{"compound": "Ba3Cr2O8", "space_group": "R-3m", "method": "r2SCANh", "remark": "in its own antiferromagnetic order", "net magnetic moment per f.u. [Bohr magnetons]": 0.00}
{"compound": "copper tantalum nitride (CuTaN2)", "space_group": "Pna2_1", "method": "HSE06", "net magnetic moment [μB/formula unit]": 0.00}
{"compound": "Cu2 Rb1 Ta1 Te4", "space_group": "Ama2", "method": "r2SCAN+rVV10", "magnetic moment per formula unit [μB]": 0.00}
{"compound": "MnCo2Pt9", "space_group": "P4/mmm", "method": "r2SCAN", "total spin moment [μB/formula unit]": 10.64}
{"compound": "Co1 In1 La4", "space_group": "F-43m", "method": "PBE", "total magnetic moment per formula unit [μB]": 0.00}
{"compound": "F6 Fe1 Na1 Pd1", "space_group": "R3", "method": "r2SCAN+U", "total magnetic moment [μB per formula unit]": 0.00}
{"compound": "CePuMg2Hg4", "space_group": "R-3m", "method": "r2SCAN", "total spin moment [μB/formula unit]": 0.00}
{"compound": "Ba1 Eu2 O5 Pt1", "space_group": "P4/mbm", "method": "r2SCAN", "magnetic moment per formula unit [μB]": 12.00}
{"compound": "Sr2LaOsO6", "space_group": "P21/c", "method": "r2SCAN", "magnetic moment per formula unit [μB]": 0.00}
{"compound": "LiCa2Ga", "space_group": "Fm-3m", "method": "PBEsol", "total spin moment per formula unit [μB]": 0.00}
{"compound": "Al3 N5 Zn1 Zr1", "space_group": "R3m", "method": "HSE06", "total magnetic moment [μB per formula unit]": 0.00}
{"compound": "PdIBr", "space_group": "P41212", "method": "r2SCAN", "magnetic moment [μB/formula unit]": 0.00}